Mn3K2S4 [P2/c, no. 13], (001)-oriented surface, top layer a half layer of K, then Mn by r²SCAN -> surface relaxation Δz of the outer K atoms (relative to the slab center, outward positive) -0.08 Å
SiO2 [C2/c, no. 15], (11-2)-oriented surface, top layer O, then O by r²SCAN -> surface relaxation Δz of the outer O atoms (relative to the slab center, outward positive) -0.63 Å
MoMnSr2O6 [I4/m, no. 87], (001)-oriented surface, top layer a half layer of Sr, then O by r2SCAN+U -> surface relaxation Δz of the outer Sr atoms (relative to the slab center, outward positive) -0.49 Å
RhYGe [Pnma, no. 62], (100)-oriented surface, top layer a half layer of Y, then Rh by r²SCAN -> surface relaxation Δz of the outer Y atoms (relative to the slab center, outward positive) -0.16 Å